Simulation summary

| formula | space group | method | result |
|---|---|---|---|
| K2PdO2 | Cmc21 | DFT (PBEsol) | unit cell volume 326.7 Å³; number of formula units Z 4 |
| BaZnGaF7 | P21/c | r2SCAN meta-GGA | unit-cell volume 524.0 Å³; number of formula units Z 4 |
| orthorhombic Ba₂PN₃ | Cmcm | r2SCAN meta-GGA | cell volume V 414.2 Å³; number of formula units Z 4 |
| PtHgIn | P3m1 | r2SCAN meta-GGA | volume of the unit cell (Z = 3) 200.0 Å³; volume per atom 22.22 Å³ |
| rhombohedral ZnSnO₃ (zinc metastannate) | R32 | MACE-MPA-0 (machine-learned potential) | unit cell volume (hexagonal axes, Z = 6) 355.3 Å³; volume per atom 11.84 Å³ |
| 3R-silver gallium oxide | - | r²SCAN+U | unit-cell volume (hexagonal axes) 143.6 Å³; number of formula units Z 3 |
| tetragonal CrRh₂Zn | P4/mmm | r2SCAN meta-GGA | volume of the unit cell 53.80 Å³; number of formula units Z 1 |
| cubic TaCoGe | F4̄3m | DFT (PBE) | volume of the unit cell 186.0 Å³; number of atoms in the cell 12 |
| tetragonal BaNi2As2 | I4/mmm | DFT (PBEsol) | conventional cell volume 193.2 Å³; number of formula units Z 2 |
| monoclinic In₆P₃BiSb₂ | Cm | MACE-MPA-0 (machine-learned potential) | unit cell volume 762.6 Å³; number of formula units Z 2; volume per atom 31.78 Å³ |
| trigonal KLiGeF₆ | P312 | r²SCAN+D3(BJ)-ATM | volume of the unit cell 127.0 Å³; number of atoms in the cell 9 |
| orthorhombic SrPd₂Bi | Pmmn | r2SCAN meta-GGA | cell volume 196.6 Å³; number of formula units Z 2 |
| GeSi2O6 | C2 | MACE-MPA-0 (machine-learned potential) | unit cell volume 244.8 Å³; number of atoms in the cell 18 |
| tetragonal Fe₂Co₃Pd₃ | P4mm | PET-OMat-S (machine-learned potential) | unit-cell volume 103.2 Å³; number of atoms in the cell 8 |
| tetragonal Rb₂CdF₄ | I4/mmm | r2SCAN meta-GGA | unit cell volume (Z = 2) 270.4 Å³ |
| tetragonal LiPrTiO₄ | P4/nmm | r2SCAN meta-GGA | unit cell volume (14 atoms) 169.4 Å³ |
| rhombohedral InGaSe₂ | R3m | PBE+D3(BJ) | unit cell volume (hexagonal axes) 319.6 Å³; number of formula units Z 3 |
| trigonal CuAlF₆ | P3̄ | MACE-MPA-0+D3(BJ) (machine-learned potential) | conventional cell volume (Z = 3) 276.3 Å³ |
| cubic TiOsTe | F4̄3m | PET-OMat-S+D3(BJ) (machine-learned potential) | cell volume (Z = 4) 227.4 Å³ |
| tetragonal TeI₂ (tellurium diiodide) | P4₂/mnm | r²SCAN+D3(BJ) | unit cell volume 294.7 Å³; number of formula units Z 2; volume per atom 49.11 Å³ |
| trigonal RbMgCrBr₆ | P312 | r2SCAN meta-GGA | unit cell volume (Z = 1) 303.0 Å³; volume per atom 33.66 Å³ |
| tetragonal Cs₂PaSI₅ | I4mm | r²SCAN+rVV10 | unit-cell volume 782.6 Å³; number of formula units Z 2; volume per atom 43.48 Å³ |
| orthorhombic PbSi₃C₂Ge₂ | Amm2 | DFT (PBE) | cell volume (Z = 2) 284.4 Å³ |
| rhombohedral Rb₃K₃CdBr₈ | R3̄m | r²SCAN+rVV10 | unit cell volume (hexagonal axes) 1735 Å³; number of atoms in the cell 45 |